{"compound": "CaSiAs2S6", "space_group": "R-3, no. 148", "method": "r2SCAN meta-GGA", "volume of the conventional unit cell (hexagonal axes) [Å³]": 627.9, "number of atoms in the cell": 30}
{"compound": "K2CaH4", "space_group": "I4/mmm", "method": "r2SCAN meta-GGA", "volume of the conventional unit cell [Å³]": 274.1, "number of atoms in the cell": 14, "volume per atom [Å³]": 19.58}
{"compound": "MgMn4O5", "space_group": "P3m1, no. 156", "method": "PBE+U", "volume of the conventional unit cell (20 atoms) [Å³]": 274.6}
{"compound": "MnO2", "space_group": "P4_2/m, no. 84", "method": "r2SCAN meta-GGA", "volume of the conventional unit cell (Z = 6) [Å³]": 247.1}
{"compound": "Cs3PdBr5", "space_group": "P4/mbm, no. 127", "method": "r2SCAN+rVV10", "volume of the conventional unit cell [Å³]": 693.5, "number of formula units Z": 2}
{"compound": "Mo5B2P", "space_group": "I4/mcm, no. 140", "method": "SOGGA11", "volume of the conventional unit cell [Å³]": 399.9, "number of atoms in the cell": 32, "volume per atom [Å³]": 12.50}
{"compound": "α-Sn", "space_group": "Fd-3m, no. 227", "method": "PET-OMAD-S (machine-learned potential)", "volume of the conventional unit cell [Å³]": 278.3, "number of atoms in the cell": 8}
{"compound": "Ba3Be3As2PH3", "space_group": "R3, no. 146", "method": "SCAN+rVV10", "volume of the conventional unit cell (hexagonal axes) [Å³]": 645.0, "number of atoms in the cell": 36}